Simulation summary

Within HSE06+SOC, holes in SrCa4Se5 (C2/m) is found to have a Seebeck coefficient at 900 K (doping 1e+18 per cm³) of 632 μV/K, a Seebeck coefficient at 900 K (doping 1e+19 per cm³) of 434 μV/K, a Seebeck coefficient at 900 K (doping 1e+20 per cm³) of 243 μV/K and a Seebeck coefficient at 900 K (doping 1e+21 per cm³) of 93 μV/K. ordered VCrGa₀.₅Al₀.₅ (P3m1, #156) was studied in r²SCAN, where its calculated band gap equals 0.00 eV. Within r²SCAN, the (001) surface of SmRuSi (P4/nmm) (ending in Sm over Si) is found to have a work function of 2.58 eV. Within r²SCAN, SnMo₃Nb₃Si (R3, #146) is found to have a formation energy of -0.27 eV/atom.